Computed values

* CaPd2Ge2 (space group I4/mmm): DFT (r2SCAN) average Bader volume of Ca 13.9 Å³, average Bader volume of Pd 20.5 Å³, average Bader volume of Ge 19.4 Å³
* CsAgPaS3 (space group Cmcm): r²SCAN+rVV10 average Bader volume of Cs 36.4 Å³, average Bader volume of Ag 19.5 Å³, average Bader volume of Pa 20.2 Å³, average Bader volume of S 30.0 Å³